First-principles data

- HgZnSeTe (space group R3m): DFT (PBE) unit cell volume (hexagonal axes) 360.8 Å³, number of formula units Z 3
- orthorhombic CdSn3O4 (cadmium tin oxide) (space group Amm2, No. 38): r²SCAN+rVV10 volume of the unit cell (16 atoms) 268.1 Å³, volume per atom 16.76 Å³
- monoclinic CaMg3Ti4O12 (calcium magnesium titanium oxide) (space group Pm, No. 6): r2SCAN meta-GGA volume of the conventional unit cell (Z = 1) 204.8 Å³
- orthorhombic FeS2: r2SCAN meta-GGA conventional cell volume (6 atoms) 80.81 Å³
- orthorhombic Fe2GaO4 (iron gallium oxide) (space group Imma, No. 74): r²SCAN+U unit cell volume (Z = 4) 297.6 Å³, volume per atom 10.63 Å³
- orthorhombic Al3Sb2Se (space group Immm, No. 71): r2SCAN meta-GGA cell volume V (12 atoms) 267.0 Å³, volume per atom 22.25 Å³
- monoclinic Bi3InSn2Se8 (bismuth indium tin selenide) (space group C2/m, No. 12): r²SCAN+rVV10 conventional cell volume (28 atoms) 791.3 Å³
- tetragonal ThBC (space group P4_122, No. 91): r2SCAN meta-GGA cell volume V (Z = 8) 364.6 Å³, volume per atom 15.19 Å³